Computed values

La6FeBi2 (P-62m) / r2SCAN+rVV10 / electric field gradient V_zz at Fe: -6.41 ×10²¹ V/m² / (V_xx − V_yy)/V_zz at the Fe site: 0.12 / electric field gradient V_zz at Bi: -4.57 ×10²¹ V/m² / (V_xx − V_yy)/V_zz at the Bi site: 0.48 / absolute value of the nuclear quadrupole coupling constant of bismuth: 46.6 MHz / highest Bi NQR frequency: 7.62 MHz
La3FeAl3Ge2 (P-62m) / DFT-r2SCAN / electric field gradient V_zz at La: 6.12 ×10²¹ V/m² / (V_xx − V_yy)/V_zz at the La site: 0.62 / absolute value of the nuclear quadrupole coupling constant of lanthanum: 30.5 MHz / highest La NQR frequency: 6.27 MHz / electric field gradient V_zz at Fe: -5.56 ×10²¹ V/m² / (V_xx − V_yy)/V_zz at the Fe site: 0.00
TaNi9Ge2 (P4/mmm, no. 123) / DFT-r2SCAN / electric field gradient V_zz at Ta: 5.35 ×10²¹ V/m² / (V_xx − V_yy)/V_zz at the Ta site: 0.00 / absolute value of the nuclear quadrupole coupling constant of tantalum: 410 MHz / highest Ta NQR frequency: 87.8 MHz / electric field gradient V_zz at Ge: 0.76 ×10²¹ V/m² / (V_xx − V_yy)/V_zz at the Ge site: 0.00
Tl2MoI4Cl2 (P-1, no. 2) / r2SCAN+U+rVV10 / electric field gradient V_zz at Tl: -5.41 ×10²¹ V/m² / (V_xx − V_yy)/V_zz at the Tl site: 0.60 / electric field gradient V_zz at Mo: -5.53 ×10²¹ V/m² / (V_xx − V_yy)/V_zz at the Mo site: 0.18 / absolute value of the nuclear quadrupole coupling constant of molybdenum: 2.94 MHz / highest Mo NQR frequency: 0.877 MHz
Na6Sn2S7 (C2/c, no. 15) / DFT-r2SCAN / electric field gradient V_zz at Sn: 9.28 ×10²¹ V/m² / (V_xx − V_yy)/V_zz at the Sn site: 0.25
MgIn2 (C2/m, no. 12) / DFT-r2SCAN / electric field gradient V_zz at Mg: 0.43 ×10²¹ V/m² / (V_xx − V_yy)/V_zz at the Mg site: 0.01 / absolute value of the nuclear quadrupole coupling constant of magnesium: 2.08 MHz / highest Mg NQR frequency: 0.624 MHz
AcScPuO6 (P-31c) / r2SCAN+U / electric field gradient V_zz at O: 3.30 ×10²¹ V/m² / (V_xx − V_yy)/V_zz at the O site: 0.40 / absolute value of the nuclear quadrupole coupling constant of oxygen: 2.04 MHz / highest O NQR frequency: 0.594 MHz
La3RuIn (P63/mmc, no. 194) / DFT-r2SCAN / electric field gradient V_zz at La: 8.40 ×10²¹ V/m² / (V_xx − V_yy)/V_zz at the La site: 0.48 / absolute value of the nuclear quadrupole coupling constant of lanthanum: 41.9 MHz / highest La NQR frequency: 8.76 MHz / electric field gradient V_zz at Ru: -16.4 ×10²¹ V/m² / (V_xx − V_yy)/V_zz at the Ru site: 0.00
C20H14ClFeNO2 (P-1, no. 2) / r2SCAN+rVV10 / electric field gradient V_zz at Cl: 34.4 ×10²¹ V/m² / (V_xx − V_yy)/V_zz at the Cl site: 0.13 / absolute value of the nuclear quadrupole coupling constant of chlorine: 67.9 MHz / highest Cl NQR frequency: 34.0 MHz
Cs3Cd2GeBr9 (P-3m1, no. 164) / r2SCAN+rVV10 / electric field gradient V_zz at Cd: 0.089 ×10²¹ V/m² / (V_xx − V_yy)/V_zz at the Cd site: 0.00 / electric field gradient V_zz at Ge: 0.51 ×10²¹ V/m² / (V_xx − V_yy)/V_zz at the Ge site: 0.00 / absolute value of the nuclear quadrupole coupling constant of germanium: 2.44 MHz / highest Ge NQR frequency: 0.407 MHz
AuSn2Bi (Cmcm, no. 63) / r2SCAN+rVV10 / electric field gradient V_zz at Bi: -11.4 ×10²¹ V/m² / (V_xx − V_yy)/V_zz at the Bi site: 0.95 / absolute value of the nuclear quadrupole coupling constant of bismuth: 116 MHz / highest Bi NQR frequency: 17.9 MHz
BaPbIn2I6 (R3, no. 146) / r2SCAN+rVV10 / electric field gradient V_zz at Ba: 3.50 ×10²¹ V/m² / (V_xx − V_yy)/V_zz at the Ba site: 0.00 / absolute value of the nuclear quadrupole coupling constant of barium: 20.0 MHz / highest Ba NQR frequency: 10.0 MHz / electric field gradient V_zz at Pb: 0.79 ×10²¹ V/m² / (V_xx − V_yy)/V_zz at the Pb site: 0.00
Ba3O (Cmme) / r2SCAN+rVV10 / electric field gradient V_zz at O: -1.44 ×10²¹ V/m² / (V_xx − V_yy)/V_zz at the O site: 0.12 / absolute value of the nuclear quadrupole coupling constant of oxygen: 0.891 MHz / highest O NQR frequency: 0.267 MHz
Sc3NiSi3 (C2/m, no. 12) / DFT-r2SCAN / electric field gradient V_zz at Ni: 2.39 ×10²¹ V/m² / (V_xx − V_yy)/V_zz at the Ni site: 0.68 / absolute value of the nuclear quadrupole coupling constant of nickel: 9.37 MHz / highest Ni NQR frequency: 5.03 MHz
BaAu6Ga2Ge2 (P-1) / DFT-r2SCAN / electric field gradient V_zz at Ba: 9.20 ×10²¹ V/m² / (V_xx − V_yy)/V_zz at the Ba site: 0.49 / absolute value of the nuclear quadrupole coupling constant of barium: 52.5 MHz / highest Ba NQR frequency: 27.3 MHz / electric field gradient V_zz at Ga: -3.65 ×10²¹ V/m² / (V_xx − V_yy)/V_zz at the Ga site: 0.69
Bi2CuSnS5 (Cmc21, no. 36) / DFT-r2SCAN / electric field gradient V_zz at Cu: 2.30 ×10²¹ V/m² / (V_xx − V_yy)/V_zz at the Cu site: 0.34 / absolute value of the nuclear quadrupole coupling constant of copper: 12.3 MHz / highest Cu NQR frequency: 6.25 MHz / electric field gradient V_zz at Sn: 3.55 ×10²¹ V/m² / (V_xx − V_yy)/V_zz at the Sn site: 0.40